Computed values

crystal & space group & system & method & remark & ΔH$_{f}$ (E$_{F}$ = E$_{VBM}$ + E$_{g}$/2) [eV] \\
\hline
Rb$_{2}$S$_{2}$ & P$\bar{6}$2m & H at an interstitial site, in the growth that favours it most & r2SCAN+rVV10 with HSE06 band edges & - & 0.94 \\
rhombohedral BaBiO$_{3}$ & R$\bar{3}$ & O-site vacancy, in the growth that favours it most & r2SCAN with HSE06 band edges & further charges may be stable & 0.15 \\
PdSeO$_{3}$ & P2$_{1}$/m & F on the O site, site 4f at 0.3 0.54 0.29, in equilibrium with the phases into which the crystal would decompose & r2SCAN+rVV10 with HSE06 band edges & - & 1.14 \\
norsethite BaMg(CO$_{3}$)$_{2}$ & R$\bar{3}$c & Ba interstitial, in the growth that favours it most & r2SCAN with HSE06 band edges & further charges may be stable & 6.51 \\
Ba$_{2}$MgSi$_{2}$O$_{7}$ & C2/c & P on the Si site, in the growth that favours it most & r2SCAN with HSE06 band edges & - & -0.04 \\
Cu3PS4 & Pmn21 & Cl on S's site, site 4b at 0.24 0.67 0.62, in the growth that favours it most & r2SCAN with HSE06 band edges & further charges may be stable & 1.09 \\
ordered Ga$_{0.25}$Al$_{0.75}$N & Pm & N-site vacancy, site 1a at 0.88 0 0.34, in the growth that favours it most & r2SCAN with HSE06 band edges & further charges may be stable & 2.97 \\
BiSe$_{2}$ & C2/m & P on the Se site, site 4i at 0.42 0 0.04, in the growth that favours it most & r2SCAN+rVV10 with HSE06 band edges & further charges may be stable & 1.18 \\
AlVO$_{4}$ & I$\bar{4}$ & N on the O site, in the growth that favours it most & r2SCAN with HSE06 band edges & - & 4.67 \\
LaInGeS4 & P21 & Ge vacancy, in the growth that favours it most & r2SCAN+rVV10 with HSE06 band edges & - & 0.35 \\
Na$_{6}$MgS$_{4}$ & P6$_{3}$mc & Li on the Mg site, in the growth that favours it most & r2SCAN with HSE06 band edges & - & 0.22 \\
Na3NdSc2Te6 & C2/m & Sc on Nd's site, in the growth that favours it most & r2SCAN+rVV10 with HSE06 band edges & - & -0.08 \\
Ge4Se3S & P-1 & interstitial S, in the growth that favours it most & r2SCAN+rVV10 with HSE06 band edges & further charges may be stable & 1.74 \\
chalcopyrite AgGaS$_{2}$ & - & Eu on the Ag site, in the growth that favours it most & r2SCAN with HSE06 band edges & further charges may be stable & 1.21 \\
Mg2Al2S5 & P-3m1 & interstitial Al, in the growth that favours it most & r2SCAN+rVV10 with HSE06 band edges & further charges may be stable & 1.15 \\
SiSe$_{2}$ & I$\bar{4}$2d & B on the Si site, in the growth that favours it most & r2SCAN+rVV10 with HSE06 band edges & further charges may be stable & 0.11 \\